CrB (Cmcm); B3LYP; spin magnetic moment μ_S on the chromium atom: 1.16 μB